According to r2SCAN, Np₃YLi₄S₈ [R3̄m] has a theoretical band gap with spin-orbit coupling of 0.06 eV.
According to r²SCAN+rVV10, La3Pt3Bi4 [I-43d] has a theoretical band gap with spin-orbit coupling of 0.00 eV.
At the r2SCAN level, Hf3Co4Si4 [Immm] shows a theoretical band gap with spin-orbit coupling of 0.00 eV.
At the r2SCAN level, Al₄Hf₃C₆ [R3̄m] shows a theoretical band gap with spin-orbit coupling of 0.00 eV.
At the r2SCAN level, Bi₂ZnPt₇P₂ [I4/mmm] shows a theoretical band gap with spin-orbit coupling of 0.00 eV.
According to r2SCAN, Zr₂Hf₃Ge₃ [P6₃/mcm] has a theoretical band gap with spin-orbit coupling of 0.00 eV.
At the r2SCAN level, Cu2HgSnSe2S2 [C2] shows a theoretical band gap with spin-orbit coupling of 0.00 eV.
According to HSE06, a random alloy of GaP0.75As0.25 [P63mc] has a theoretical band gap with spin-orbit coupling of 1.91 eV. As measured, GaP0.75As0.25 (alloy, F-43m) has a band gap of 2.12 eV (300 K, indirect, single-crystal epitaxial film, optical measurement).
According to r2SCAN, YPtAl4Ge2 [R-3m] has a theoretical band gap with spin-orbit coupling of 0.00 eV.
According to r2SCAN, Ba2YbCmO6 [Fm-3m] has a theoretical band gap with spin-orbit coupling of 0.00 eV.
At the r2SCAN level, Ni₉TiSb₂ [P4/mmm] shows a theoretical band gap with spin-orbit coupling of 0.00 eV.
At the r2SCAN level, PbEu₂ [Pnma] shows a theoretical band gap with spin-orbit coupling of 0.00 eV.
According to r2SCAN, IrFeLaGe₂ [I4̄m2] has a theoretical band gap with spin-orbit coupling of 0.00 eV.
At the HSE06 level, a random alloy of InN0.977Sb0.023 [P63mc] shows a theoretical band gap with spin-orbit coupling of 0.37 eV.
At the HSE06 level, a random alloy of CuAl0.9Sc0.1O2 [P63/mmc] shows a theoretical band gap with spin-orbit coupling of 3.49 eV, a theoretical least direct gap of 3.83 eV and a theoretical gap bowing of 0.60 eV.
At the HSE06 level, Ba2NiBiN [P4/mmm] shows a theoretical band gap with spin-orbit coupling of 0.00 eV.
According to HSE06, Y₆CTe₃S₂ [C2/m] has a theoretical band gap with spin-orbit coupling of 0.00 eV.
According to r2SCAN, BaMgIrAl2 [P4/mmm] has a theoretical band gap with spin-orbit coupling of 0.00 eV.
At the HSE06 level, TlKAs₂ [Pm] shows a theoretical band gap with spin-orbit coupling of 0.00 eV.
According to HSE06, Ta₃MgS₆ [P6₃22] has a theoretical band gap with spin-orbit coupling of 0.00 eV.
At the r2SCAN level, Sn₄Au₂Ca₃ [C2/m] shows a theoretical band gap with spin-orbit coupling of 0.00 eV.
At the HSE06 level, a random substitutional alloy of Ge₀.₃₇₅Sn₀.₆₂₅Se [Pnma] shows a theoretical band gap with spin-orbit coupling of 1.16 eV, a theoretical least direct gap of 1.56 eV and a theoretical gap bowing of 0.16 eV.
At the HSE06 level, HfBaSb₂ [R3̄m] shows a theoretical band gap with spin-orbit coupling of 0.00 eV.
At the r2SCAN level, Ga₂Ir₃La₃ [Cmcm] shows a theoretical band gap with spin-orbit coupling of 0.00 eV.
At the HSE06 level, Hf₃₂O₁₅N₃₂ [P1] shows a theoretical band gap with spin-orbit coupling of 1.73 eV.
At the r2SCAN level, LaPtSn3 [Cmmm] shows a theoretical band gap with spin-orbit coupling of 0.00 eV.
According to r2SCAN, Zn₂Rh₄CoHf [P4/mmm] has a theoretical band gap with spin-orbit coupling of 0.00 eV.
At the r2SCAN level, TlEr [Pm3̄m] (remark: 4f levels left out) shows a theoretical band gap with spin-orbit coupling of 0.00 eV.
At the r²SCAN+rVV10 level, BiAgCa [Pnma] shows a theoretical band gap with spin-orbit coupling of 0.09 eV.
At the HSE06 level, a random alloy of Zr0.95Ce0.05O2 [P21/c] shows a theoretical band gap with spin-orbit coupling of 3.86 eV.
At the r2SCAN level, VTa₅C₆ [C2/m] shows a theoretical band gap with spin-orbit coupling of 0.00 eV.
At the r²SCAN+rVV10 level, BiZn₂K₂As [P6̄m2] shows a theoretical band gap with spin-orbit coupling of 0.00 eV.